{"formula": "Cd4GeS5", "sg": "I4/mmm", "xc": "DFT-PBEsol", "remark": "doubtful: differences from other cells or methods may come from unequal k-meshes, smearings or other settings", "minimum optical phonon frequency ω_min at the Γ point (imaginary modes negative) [cm-1]": -105.0}
{"formula": "intermetallic CaYAgZn", "sg": "P4mm", "xc": "DFT-r2SCAN", "Ca 3d partial density of states at the Fermi level per eV per Ca atom": 0.56, "Y 4d partial density of states at the Fermi level per eV per Y atom": 0.94, "Ag 4d partial density of states at the Fermi level per eV per Ag atom": 0.038, "Zn 3d partial density of states at the Fermi level per eV per Zn atom": 0.010}
{"formula": "orthorhombic Ta3N5 (110) on a monoclinic ScAl3N4 (010) [wurtzite (11-20)] substrate", "xc": "r²SCAN+rVV10 with HSE06 band edges", "valence band lineup (Ta3N5 measured from ScAl3N4) [eV]": 1.07, "conduction band lineup (Ta3N5 measured from ScAl3N4) [eV]": -1.74}
{"formula": "Ga4PAsSb2", "sg": "Pmm2", "xc": "MS1", "remark": "doubtful: the gap is so narrow that the bands may be inverted", "mh* (harmonic average over directions) [m_0]": 0.062}